OZn (P63mc, no. 186), interstitial Ar (Ar_i) diffusion, wurtzite, charge state 0 by r²SCAN → migration energy barrier E_m parallel to the (0 0 1) plane 0.69 eV, upper-bound migration barrier for 3D percolation 0.89 eV
CsLi2RbSe4Ti (P2, no. 3) by GGA-PBEsol → transverse acoustic velocity v_T in polycrystalline form 1.678 km s⁻¹, Debye temperature derived from elastic moduli 181.3 K